Computed values

When Ag3CrF7 (Cm) is calculated with hybrid DFT (HSE06), the total magnetic moment is 2.00 μB per formula unit. We ran r²SCAN+rVV10 on ZrMo3Te6I2 (Cmcm) and found that its total magnetic moment is 0.00 μB per formula unit.